formula	symmetry	theory	remark	result
Mg30FeNbO32	P4/mmm	r2SCAN+U	-	unit cell volume 604.8 Å³; number of formula units Z 1; volume per atom 9.450 Å³
BaYAgS2Se	Cmcm	r2SCAN	-	unit cell volume (24 atoms) 617.5 Å³
Y2Ag3Pt3P2	Fmm2	r2SCAN	-	unit cell volume (40 atoms) 738.9 Å³
L12 TaRh3	Pm-3m	r2SCAN	-	unit cell volume (Z = 1) 57.68 Å³; volume per atom 14.42 Å³
Cd4MgSe5	I-4	PBEsol	-	unit cell volume (20 atoms) 555.9 Å³
AgPuRuO6	C2/c	r2SCAN+U	-	unit cell volume 479.9 Å³; number of atoms in the cell 36
Ba6Au3Sb2As	Immm	PBEsol	-	unit cell volume (24 atoms) 770.5 Å³
RhSiTe3	R-3	r2SCAN+rVV10	-	unit cell volume (hexagonal axes, Z = 6) 793.8 Å³
Sc2O2S	P63/mmc	r2SCAN	-	unit cell volume 135.2 Å³; number of formula units Z 2; volume per atom 13.52 Å³
HfNbN2	P-3m1	AM05	-	unit cell volume (Z = 2) 86.47 Å³
PtSnO	P3m1	r2SCAN+rVV10	-	unit cell volume (Z = 1) 47.86 Å³
NiAs-type VP	P6_3/mmc	PBEsol	-	unit cell volume (Z = 2) 51.98 Å³
ordered Ga0.8Al0.2P	Imm2	PET-OMat-S (machine-learned potential)	-	unit cell volume 417.4 Å³; number of atoms in the cell 20; volume per atom 20.87 Å³
Sc2NAs	R-3m	PBEsol	-	unit cell volume (hexagonal axes) 179.5 Å³; number of formula units Z 3
ScCo2TaO6	R3	PBEsol	doubtful: the cells may be in different spin or electronic states, so their differences needn't come from the stated change	unit cell volume (hexagonal axes) 308.8 Å³; number of atoms in the cell 30
1H-CaAlSi	-	r2SCAN	-	unit cell volume (3 atoms) 67.20 Å³